Calculated properties

[DFT-r2SCAN] Hf2ZrGaN in No. 63: volume of the conventional unit cell = 331.2 Å³, number of formula units Z = 4
[DFT-r2SCAN] GaHfN2 in No. 10: volume of the conventional unit cell = 979.2 Å³, number of atoms in the cell = 80
[vdW-DF3-opt2] monoclinic Ga2S3 in Cc: volume of the conventional unit cell (20 atoms) = 431.0 Å³
[DFT (LDA)] HfTiZnIn in No. 99: volume of the conventional unit cell = 68.79 Å³, number of atoms in the cell = 4